DFT results

Formula; Space group; Method; Compression modulus [GPa]
elpasolite Cs₂KCeF₆; -; r²SCAN; 32
monoclinic Ge1 H2 Mg1 O4; Pm, no. 6; r²SCAN; 140
CdI2-type MgI2; P-3m1; PET-OMAD-S+D3(BJ) (machine-learned potential); 22
hexagonal Hf1 N4 Nb1 Ti2; P-6m2, no. 187; r²SCAN; 292
tetragonal In1 N2 Sc1; P4/mmm, no. 123; GGA-PBE; 177
orthorhombic Cs1 F6 Mn1 Zn1; Imma, no. 74; r²SCAN; 56
monoclinic Bi1 Ir1 Rh3 Sb3; Pm, no. 6; r²SCAN; 141
KNiIO6; P312; r²SCAN+rVV10; 67
trigonal CaGe₂ (calcium digermanide); P-3m1, no. 164; PET-OMAD-S (machine-learned potential); 52
trigonal As3 In4 Sb1; P3m1, no. 156; GGA-PBEsol; 51
CoCuAl2; Fm-3m; r²SCAN; 165
AgAuSn; R3m; GGA-PBEsol; 89